Simulation summary

| compound | space group | functional | shear modulus of elasticity [GPa] | Young's modulus of elasticity [GPa] | Poisson's ratio | mass per unit volume [g cm⁻³] | bulk modulus B [GPa] | universal elastic anisotropy index |
|---|---|---|---|---|---|---|---|---|
| FeCo2Ge | P4/mmm, no. 123 | r²SCAN | 101 | 258 | 0.28 | 8.77 | 198 | 0.49 |